DFT results

Q: What does HISS give for tetragonal ZrPtAg in I4mm, tetragonal?
A: The cell volume is 107.9 Å³ and the number of formula units Z is 2.

Q: What does PET-OMat-S (machine-learned potential) give for triclinic InGaAl2P4 in P1, triclinic?
A: The volume of the conventional unit cell is 354.4 Å³ and the number of formula units Z is 2.

Q: What does Tersoff (force field) give for rhombohedral GeSi3 in R3m, rhombohedral?
A: The volume of the conventional unit cell (hexagonal axes, 12 atoms) is 247.7 Å³.

Q: What does PET-OMat-S (machine-learned potential) give for InSn3 in I4/mmm?
A: The unit cell volume (8 atoms) is 222.1 Å³.